## AgNO3 (R-3c)
HSE06+BSE results
EB of the lowest-lying direct exciton: 1.088 eV
spectral position of the lowest-energy bright exciton: 2.632 eV

## CaBF5 (Pmn21, No. 31)
HSE06+BSE results
EB of the lowest-lying direct exciton: 2.398 eV
spectral position of the lowest-energy bright exciton: 7.859 eV
threshold energy for strong absorption (10 per micrometer): 7.698 eV
reflectance R at λ = 589 nm: 4.221 %
real refractive index (589 nm): 1.517
real refractive index (193 nm): 1.701

## NaSr2O6I (Fm-3m)
HSE06+BSE results
EB of the lowest-lying direct exciton: 1.195 eV
BSE refractive index at 589 nm: 1.862

## YAlCl6 (C2, No. 5)
HSE06+BSE results
EB of the lowest-lying direct exciton: 1.459 eV
spectral position of the lowest-energy bright exciton: 4.755 eV
BSE refractive index at 589 nm: 1.888